{"formula": "Zr₄AgCu", "sg": "P4/mmm", "xc": "MACE-MPA-0 (machine-learned potential)", "cell volume [Å³]": 123.2, "number of atoms in the cell": 6, "volume per atom [Å³]": 20.53}
{"formula": "TiAuIn", "sg": "F4̄3m", "xc": "PET-OMAD-S (machine-learned potential)", "unit cell volume [Å³]": 244.0, "number of formula units Z": 4}
{"formula": "In5Bi3", "sg": "I4/mcm", "xc": "PBE", "unit cell volume (32 atoms) [Å³]": 958.1}
{"formula": "In₃GaSe₃S", "sg": "P3m1", "xc": "PET-OMat-S+D3(BJ) (machine-learned potential)", "conventional cell volume [Å³]": 219.5, "number of formula units Z": 1}
{"formula": "CuS (copper monosulfide)", "sg": "P4₂/mmc", "xc": "PBEsol", "unit cell volume (4 atoms) [Å³]": 69.75, "volume per atom [Å³]": 17.44}
{"formula": "Sr₈CuN₄", "sg": "R3̄m", "xc": "r2SCAN", "unit cell volume (hexagonal axes, 39 atoms) [Å³]": 1106}
{"formula": "OsRuAl₄", "sg": "C2/m", "xc": "PBE", "cell volume [Å³]": 168.6, "number of formula units Z": 2}
{"formula": "BaRh₂P₂", "sg": "I4/mmm", "xc": "LDA", "volume of the unit cell (10 atoms) [Å³]": 188.3, "volume per atom [Å³]": 18.83}